Computed values

With PBEsol, quasi-harmonic to first order, at constant pressure, with the electrons' part, if any, we obtain for La₄Rh₃ in I-43d a Cp at 300 K (PBEsol) of 177.1 J/(mol K).

With PBEsol, quasi-harmonic to first order, at constant pressure, with the electrons' part, if any, we obtain for Tb₂Mo₂C₃ in C2/m a Cp at 300 K (PBEsol) of 140.0 J/(mol K).

With PBEsol, quasi-harmonic to first order, at constant pressure, with the electrons' part, if any, we obtain for GaAlSb2 in P-4m2 a Cp at 300 K (PBEsol) of 93.6 J/(mol K).

Calculations on GaSn8Ge in P1 with PBEsol, quasi-harmonic to first order, at constant pressure, with the electrons' part, if any yield a Cp at 300 K (PBEsol) of 243 J/(mol K).

Calculations on tantalum diantimonide (TaSb2) in C2/m with PBEsol, quasi-harmonic to first order, at constant pressure yield a Cp at 300 K (PBEsol) of 72.9 J/(mol K).

With PBEsol, quasi-harmonic to first order, at constant pressure, we obtain for ytterbium(II) hydride (YbH2) in P-62m a Cp at 300 K (PBEsol) of 39.6 J/(mol K).

Calculations on half-Heusler ZrIrAs with PBEsol, quasi-harmonic to first order, at constant pressure yield a Cp at 300 K (PBEsol) of 71.1 J/(mol K).

With PBEsol, quasi-harmonic to first order, at constant pressure, with the electrons' part, if any, we obtain for B2 YbAu a Cp at 300 K (PBEsol) of 53.0 J/(mol K).

Calculations on Y₂Cu in Pnma with PBEsol, quasi-harmonic to first order, at constant pressure, with the electrons' part, if any yield a Cp at 300 K (PBEsol) of 75.3 J/(mol K).

With PBEsol, quasi-harmonic to first order, at constant pressure, with the electrons' part, if any, we obtain for HoAs in Fm-3m a Cp at 300 K (PBEsol) of 48.8 J/(mol K).

Calculations on AgZn₂ in Fd-3m with PBEsol, quasi-harmonic to first order, at constant pressure yield a Cp at 300 K (PBEsol) of 77.1 J/(mol K).

In the lab, HgS (F-43m) shows a heat capacity of 48.8 J/(mol K) (sphalerite, 300 K). Calculations on β-mercury(II) sulfide (HgS) with PBEsol, quasi-harmonic to first order, at constant pressure, with the electrons' part, if any yield a Cp at 300 K (PBEsol) of 47.2 J/(mol K).